DFT results

RbLaO2 (R-3m) by CHGNet 0.3.0 (machine-learned potential) -> unit cell volume (hexagonal axes, 12 atoms) 244.1 Å³, volume per atom 20.34 Å³
Ag$_2$USi$_2$ (I4/mmm) by PBEsol -> unit cell volume (Z = 2) 176.3 Å³
Pt$_5$Y (F-43m) by r2SCAN -> unit cell volume (Z = 4) 417.1 Å³
ordered In$_{0.5}$Al$_{0.5}$Ag$_3$ (P4/mmm) by WC -> unit cell volume 136.9 Å³, number of atoms in the cell 8
GaLiO$_2$ (Pna2$_1$) by HSE06 -> unit cell volume 172.5 Å³, number of atoms in the cell 16
ordered HgS$_{0.5}$Se$_{0.5}$ (Pmn2$_1$) by Stillinger-Weber (force field) -> unit cell volume 212.5 Å³, number of atoms in the cell 8
Rh$_4$Mn$_5$Te$_4$ (P-43m) by r²SCAN+rVV10 -> unit cell volume (13 atoms) 236.9 Å³, volume per atom 18.22 Å³
Rb2PdSe2 (Immm) by r2SCAN -> unit cell volume 296.0 Å³, number of formula units Z 2, volume per atom 29.60 Å³
BeZn2STe2 (P63mc) by MACE-MPA-0 (machine-learned potential) -> unit cell volume 289.2 Å³, number of formula units Z 2
PbSn$_3$Se$_2$Te$_2$ (Fmm2) by r2SCAN -> unit cell volume 1004 Å³, number of atoms in the cell 32
TaBa$_2$SbO$_6$ (R3) by HSE06 -> unit cell volume (hexagonal axes, Z = 3) 493.5 Å³
Sc6BiSb2Se3 (C2/m) by PBEsol -> unit cell volume (Z = 2) 532.5 Å³, volume per atom 22.19 Å³
Cu$_2$PdCa (R3m) by PET-OMat-S (machine-learned potential) -> unit cell volume (hexagonal axes, Z = 3) 228.9 Å³
Ca2BiCl (R-3m) by r²SCAN+rVV10 -> unit cell volume (hexagonal axes) 362.5 Å³, number of formula units Z 3, volume per atom 30.21 Å³
NiCo$_2$ (I4/mmm) by PET-OMat-S (machine-learned potential) -> unit cell volume (Z = 2) 64.87 Å³
MgH$_2$ (R3) by r2SCAN -> unit cell volume (hexagonal axes, Z = 9) 294.8 Å³